First-principles data

RuBr2Cl6 (space group P-1) by r2SCAN+rVV10 (remark: the magnetic order is undecided) -> largest atomic magnetic moment 1.17 μ_B, volume magnetization μ0M 0.00 T, energetic preference for ferromagnetism over the lowest-lying alternative ordering -1 meV per magnetic atom
CoSb2O3Br2 (space group P-1) by r2SCAN+U+rVV10 -> largest atomic magnetic moment 2.55 μ_B, volume magnetization μ0M 0.00 T, energetic preference for ferromagnetism over the lowest-lying alternative ordering -4 meV per magnetic atom